First-principles data

DFT (r2SCAN) run on WNbO4 in P-1 finished: net magnetic moment = 0.00 μB/formula unit
DFT-PBEsol run on Au2AgCoIn2 in P-4m2 (remark: not the ground state) finished: net moment = 1.62 μB/formula unit